{"formula": "Ca3Sn2O7", "sg": "Cmc21", "xc": "r²SCAN", "heat capacity at constant volume (50 K) [J/(mol K)]": 29, "heat capacity at constant volume (100 K) [J/(mol K)]": 97, "heat capacity at constant volume (200 K) [J/(mol K)]": 192, "heat capacity at constant volume (298 K) [J/(mol K)]": 238, "heat capacity at constant volume (600 K) [J/(mol K)]": 281, "heat capacity at constant volume (1000 K) [J/(mol K)]": 293}
{"formula": "FeO6Sr2U", "sg": "P21/c, No. 14", "xc": "r2SCAN+U", "heat capacity at constant volume (50 K) [J/(mol K)]": 43, "heat capacity at constant volume (100 K) [J/(mol K)]": 106, "heat capacity at constant volume (200 K) [J/(mol K)]": 179, "heat capacity at constant volume (298 K) [J/(mol K)]": 210, "heat capacity at constant volume (600 K) [J/(mol K)]": 238, "heat capacity at constant volume (1000 K) [J/(mol K)]": 245}
{"formula": "AsLaP4", "sg": "P21/m, No. 11", "xc": "r²SCAN", "heat capacity at constant volume (50 K) [J/(mol K)]": 35.4, "heat capacity at constant volume (100 K) [J/(mol K)]": 73.2, "heat capacity at constant volume (200 K) [J/(mol K)]": 114.0, "heat capacity at constant volume (298 K) [J/(mol K)]": 130.8, "heat capacity at constant volume (600 K) [J/(mol K)]": 144.6, "heat capacity at constant volume (1000 K) [J/(mol K)]": 147.6}
{"formula": "Ag3F14Hf2", "sg": "P-1, No. 2", "xc": "r²SCAN", "heat capacity at constant volume (50 K) [J/(mol K)]": 116, "heat capacity at constant volume (100 K) [J/(mol K)]": 232, "heat capacity at constant volume (200 K) [J/(mol K)]": 355, "heat capacity at constant volume (298 K) [J/(mol K)]": 408, "heat capacity at constant volume (600 K) [J/(mol K)]": 454, "heat capacity at constant volume (1000 K) [J/(mol K)]": 467}
{"formula": "Ge3Mg2O8", "sg": "C2/m, No. 12", "xc": "r²SCAN", "heat capacity at constant volume (50 K) [J/(mol K)]": 16, "heat capacity at constant volume (100 K) [J/(mol K)]": 64, "heat capacity at constant volume (200 K) [J/(mol K)]": 164, "heat capacity at constant volume (298 K) [J/(mol K)]": 228, "heat capacity at constant volume (600 K) [J/(mol K)]": 294, "heat capacity at constant volume (1000 K) [J/(mol K)]": 312}
{"formula": "Au3Bi2FrK2", "sg": "R-3m, No. 166", "xc": "r2SCAN+rVV10", "heat capacity at constant volume (50 K) [J/(mol K)]": 137.6, "heat capacity at constant volume (100 K) [J/(mol K)]": 178.4, "heat capacity at constant volume (200 K) [J/(mol K)]": 193.6, "heat capacity at constant volume (298 K) [J/(mol K)]": 196.8, "heat capacity at constant volume (600 K) [J/(mol K)]": 199.2, "heat capacity at constant volume (1000 K) [J/(mol K)]": 199.2}
{"formula": "CsGdS2", "sg": "R-3m, No. 166", "xc": "r2SCAN+rVV10", "heat capacity at constant volume (50 K) [J/(mol K)]": 37.6, "heat capacity at constant volume (100 K) [J/(mol K)]": 68.0, "heat capacity at constant volume (200 K) [J/(mol K)]": 89.2, "heat capacity at constant volume (298 K) [J/(mol K)]": 94.8, "heat capacity at constant volume (600 K) [J/(mol K)]": 98.4, "heat capacity at constant volume (1000 K) [J/(mol K)]": 99.2}
{"formula": "Li2O6PaW", "sg": "P-1, No. 2", "xc": "r²SCAN", "heat capacity at constant volume (50 K) [J/(mol K)]": 30, "heat capacity at constant volume (100 K) [J/(mol K)]": 79, "heat capacity at constant volume (200 K) [J/(mol K)]": 158, "heat capacity at constant volume (298 K) [J/(mol K)]": 198, "heat capacity at constant volume (600 K) [J/(mol K)]": 234, "heat capacity at constant volume (1000 K) [J/(mol K)]": 244}